Simulation summary

struvite-type TlMgPO4·6H2O / r2SCAN+rVV10 / crystallographic density Dx 3.12 g/cc / E_compound − E_competing phases -4 meV atom⁻¹ / cohesion energy 4.04 eV/atom
a-Co0.41B0.24Ta0.2Fe0.15 / DFT (r2SCAN) (remark: a learned potential made the glass) / mass density ρm 10.8 g/cc
Ba3Sc2GeV2AsO5 [I4mm] / DFT (r2SCAN) / crystallographic density Dx 5.45 g/cc / E_compound − E_competing phases 52 meV atom⁻¹ / cohesion energy 5.63 eV/atom / N(EF) 0.12 per eV per atom
Ca2Ge2TeSe3 [Pm] / DFT (r2SCAN) / crystallographic density Dx 4.663 g/cc / average distance from each atom to its closest neighbor 2.808 Å / a-axis lattice constant 7.287 Å / b 4.172 Å / lattice constant c 7.329 Å / lattice parameter β (conventional cell) 109.5 deg